Calculated properties

According to PBEsol, YScP₂ in R3̄m has a unit-cell volume (hexagonal axes, 12 atoms) of 239.6 Å³.